Simulation summary

According to r2SCAN meta-GGA, the (11-20) surface of MgZnO2 in P3m1 (ending in MgZnO2 over MgZnO2, from the bulk band edges) has a CBM depth below vacuum of 3.46 eV.
According to r2SCAN meta-GGA, RbBa2(N3)5 in P2/c, monoclinic has a maximum polar-mode LO frequency ωLO of 2208 1/cm.
At the r2SCAN meta-GGA level, LaCu2BiO2S2 in P4mm, tetragonal (on the lattice of LaCu2BiO2Se2) shows a lowest zone-center optical phonon frequency (negative if imaginary) of -46.94 1/cm.
According to r2SCAN meta-GGA, Sr2Ag5In5 in Pmmm, orthorhombic has an energy width ΔE of the hyperbolic window of 0.00 eV and an absorptive part ε2 of the interband dielectric function averaged from 800 to 2500 nm of 28.